Simulation summary

r²SCAN gives Ca6In2O in Fm-3m a V_zz(Ca) of -0.24 ×10²¹ V/m², an EFG asymmetry (Ca) of 0.00, an abs(C_Q) for Ca of 0.241 MHz, a highest NQR transition frequency for Ca of 0.052 MHz, a V_zz(In) of 0.00 ×10²¹ V/m² and a V_zz(O) of 0.00 ×10²¹ V/m².
r²SCAN predicts that KLiAgPS4 in I-4 has a V_zz(S) of 18.9 ×10²¹ V/m², an EFG asymmetry (S) of 0.31, an abs(C_Q) for S of 31.8 MHz and a highest NQR transition frequency for S of 16.2 MHz.
r²SCAN predicts that BaCdO2 in Pnma has a V_zz(Ba) of 6.45 ×10²¹ V/m², an EFG asymmetry (Ba) of 0.09, an abs(C_Q) for Ba of 36.8 MHz, a highest NQR transition frequency for Ba of 18.4 MHz, a V_zz(Cd) of -4.05 ×10²¹ V/m² and an EFG asymmetry (Cd) of 0.09.
r²SCAN gives Ti2CrNi9 in P4/mmm a V_zz(Ti) of -0.05 ×10²¹ V/m², an EFG asymmetry (Ti) of 0.00, an abs(C_Q) for Ti of 0.290 MHz, a highest NQR transition frequency for Ti of 0.062 MHz, a V_zz(Cr) of 0.43 ×10²¹ V/m² and an EFG asymmetry (Cr) of 0.00.
r2SCAN+rVV10 gives C12H20Ge2O2 in P21/c a V_zz(Ge) of 6.05 ×10²¹ V/m², an EFG asymmetry (Ge) of 0.02, an abs(C_Q) for Ge of 28.7 MHz, a highest NQR transition frequency for Ge of 4.78 MHz, a V_zz(O) of -19.5 ×10²¹ V/m² and an EFG asymmetry (O) of 0.40.
r²SCAN predicts that LaNi6As4 in P-6m2 has a V_zz(La) of -6.64 ×10²¹ V/m², an EFG asymmetry (La) of 0.00, an abs(C_Q) for La of 33.1 MHz and a highest NQR transition frequency for La of 7.09 MHz.
r2SCAN+U predicts that Mg3VO4 in Cmmm has a V_zz(V) of 0.41 ×10²¹ V/m², an EFG asymmetry (V) of 0.51, an abs(C_Q) for V of 0.517 MHz and a highest NQR transition frequency for V of 0.108 MHz.
r²SCAN gives SrLa2In3 in P4/mmm a V_zz(Sr) of -0.76 ×10²¹ V/m², an EFG asymmetry (Sr) of 0.00, an abs(C_Q) for Sr of 5.60 MHz, a highest NQR transition frequency for Sr of 0.934 MHz, a V_zz(La) of 3.61 ×10²¹ V/m² and an EFG asymmetry (La) of 0.00.